| Compound | Space group | Functional | Result |
|---|---|---|---|
| trigonal Cs6O2Te | P31m | HSE06 | calculated smallest direct gap 2.53 eV; calculated band gap with SOC 2.36 eV; calculated minimum vertical band gap in the presence of SOC 2.39 eV |
| trigonal Ba2MnF6 | P-3m1 | r²SCAN+U | calculated smallest direct gap 4.94 eV |